[DFT-PBEsol] Sc2NAs in R-3m, no. 166: unit cell volume (hexagonal axes) = 179.4 Å³, number of atoms in the cell = 12
[optB88-vdW] K4Ge(P2S6)2 in C2/c: unit-cell volume (84 atoms) = 2143 Å³, volume per atom = 25.51 Å³
[DFT-r2SCAN] Sr2ZnAl4Si3 in P-4m2: volume of the unit cell (10 atoms) = 205.9 Å³
[SevenNet-l3i5+D3(BJ) (machine-learned potential)] NaCuH2S2 in Pm, no. 6: unit-cell volume (Z = 1) = 90.92 Å³
[r2SCAN+D3(BJ)] CF4 in Fdd2, no. 43: cell volume (Z = 8) = 501.8 Å³
[vdW-DF-cx] Mg2ScCu3 in P4/mmm: volume of the conventional unit cell (Z = 1) = 94.94 Å³, volume per atom = 15.82 Å³
[DFT-r2SCAN] Ca3Al3Sn2NbO14 in P321: cell volume V (Z = 1) = 294.2 Å³
[MS1] Zr6MoSn in Pm-3: cell volume = 171.3 Å³, number of atoms in the cell = 8, volume per atom = 21.41 Å³
[MACE-MPA-0 (machine-learned potential)] Zr2Ir3In2 in Cm, no. 8: conventional cell volume (Z = 2) = 268.3 Å³
[DFT-r2SCAN] half-Heusler NbFeSb: cell volume V = 208.3 Å³, number of formula units Z = 4
[DFT-r2SCAN] YAgGa3 in I4mm, no. 107: conventional cell volume (Z = 2) = 191.9 Å³
[DFT-PBEsol] Ni2CoCu5Al8 in Amm2, no. 38: unit-cell volume = 394.8 Å³, number of atoms in the cell = 32, volume per atom = 12.34 Å³
[r2SCAN+rVV10] ordered GeS0.5Se1.5 in P-1, no. 2: conventional cell volume (12 atoms) = 272.2 Å³
[MACE-MPA-0+D3(BJ) (machine-learned potential)] ordered ZrSn0.5Ge0.5O4 in I-42m, no. 121: unit cell volume = 266.2 Å³, number of atoms in the cell = 24
[EAM (force field)] W2NiPt in Pmmm, no. 47 (remark: doubtful: it relaxed to a cell whose proportions differ from the given one's by over 8%): cell volume V = 60.77 Å³, number of formula units Z = 1, volume per atom = 15.19 Å³
[r2SCAN+rVV10] TiMoRe2 in Fm-3m, no. 225: unit cell volume (Z = 4) = 239.2 Å³